DFT results

## V6Cr5Co (Immm)
r²SCAN results
Co atomic magnetic moment μ(Co): 1.12 μB

## bilayer with PtS2 on top of PtSSe
HSE06 with r2SCAN's spin-orbit shift results
calculated Eg(PtSSe): 2.11 eV
calculated Eg(PtS2): 2.62 eV